Calculated properties

formula  symmetry  functional  remark  result
PtSi15O32  C2/m  r2SCAN0  -  unit-cell volume (Z = 2) 749.8 Å³
Rb3CrF6  Fm-3m  r2SCAN+U  -  unit-cell volume 737.6 Å³; number of formula units Z 4
Y2ScIrGa3Ge2  Amm2, #38  r2SCAN  -  unit cell volume (Z = 2) 339.4 Å³
Zn4B6O13  I-43m, #217  r2SCAN  -  unit-cell volume (46 atoms) 415.4 Å³; volume per atom 9.030 Å³
LiBiSi2O6  R3, #146  r2SCAN  -  unit cell volume (hexagonal axes, 30 atoms) 273.8 Å³
AgPH2S  P41  r2SCAN  -  unit cell volume 371.0 Å³; number of formula units Z 4; volume per atom 18.55 Å³
CaSc2NbO6  R32  PET-OMat-S (machine-learned potential)  -  cell volume V (hexagonal axes) 382.7 Å³; number of formula units Z 3; volume per atom 12.76 Å³
CdInSbSe  R3m, #160  r2SCAN  -  cell volume (hexagonal axes) 386.7 Å³; number of formula units Z 3
W3Rh  Pm-3m, #221  SevenNet-l3i5 (machine-learned potential)  -  volume of the unit cell 63.24 Å³; number of formula units Z 1; volume per atom 15.81 Å³
PbMg4GeV2O12  I-42d, #122  r2SCAN  -  volume of the conventional unit cell (Z = 4) 946.4 Å³; volume per atom 11.83 Å³
Rb2SrBeH6  P21, #4  r2SCAN  -  volume of the unit cell (Z = 8) 1290 Å³
CoNi2Be3  P-3m1, #164  r2SCAN+rVV10  -  unit-cell volume 51.06 Å³; number of formula units Z 1
NbP  I41md, #109  PBEsol  -  unit-cell volume 124.3 Å³; number of atoms in the cell 8
ZrTi3Pd12  P-3m1  EAM (force field)  -  unit cell volume 257.5 Å³; number of atoms in the cell 16
K3TeO4Cl  P-43m, #215  MACE-MPA-0 (machine-learned potential)  -  cell volume (Z = 1) 216.2 Å³; volume per atom 24.03 Å³
Ta2C  P-31m, #162  PET-OMat-S (machine-learned potential)  -  volume of the unit cell (Z = 3) 125.8 Å³
ScPt7Ge2  I4/mmm, #139  r2SCAN  -  conventional cell volume 325.0 Å³; number of formula units Z 2; volume per atom 16.25 Å³
Tl2Po2O5  I-4m2  r2SCAN+rVV10  -  volume of the unit cell 696.6 Å³; number of formula units Z 4; volume per atom 19.35 Å³
Au5Pt3  P4/mmm  vdW-DF3-opt2  -  unit cell volume 132.5 Å³; number of atoms in the cell 8
Fr2AgScBr2Cl4  I4/mmm, #139  AM05  -  volume of the unit cell 614.0 Å³; number of formula units Z 2; volume per atom 30.70 Å³
Pt2Cu  C2/m  r2SCAN+rVV10  -  cell volume V (Z = 4) 168.2 Å³; volume per atom 14.02 Å³
BN  F-43m, #216  LDA  -  volume of the unit cell 46.10 Å³; number of atoms in the cell 8
NbTe3  P21/m  vdW-DF3-opt2  -  unit cell volume 215.8 Å³; number of formula units Z 2
ScRu2GeP  I4mm, #107  PBEsol  -  unit cell volume 155.1 Å³; number of formula units Z 2
eta-Ta2N3  -  r2SCAN  -  volume of the unit cell (20 atoms) 199.0 Å³
InGaTe3  C2/m  r2SCAN  -  unit cell volume (20 atoms) 638.6 Å³
Ru2NiCuAl2  P4mm  PBEsol  -  unit cell volume 149.8 Å³; number of atoms in the cell 12; volume per atom 12.48 Å³
Ag2Zn2AlGaS6  P1, #1  HSE06  -  cell volume 252.7 Å³; number of formula units Z 1
SrVS3  Cmc21, #36  PBEsol  -  volume of the unit cell 393.0 Å³; number of atoms in the cell 20
Hf5Co  Cmmm  HSE06  -  volume of the conventional unit cell 243.2 Å³; number of atoms in the cell 12; volume per atom 20.27 Å³
TaWO4  P-421m  PET-OMat-S (machine-learned potential)  doubtful: it relaxed to a cell whose proportions differ from the given one's by over 8%  unit cell volume 150.8 Å³; number of formula units Z 2
Cu2CdGeTeSe3  Cm, #8  r2SCAN+rVV10  -  unit cell volume (Z = 2) 385.0 Å³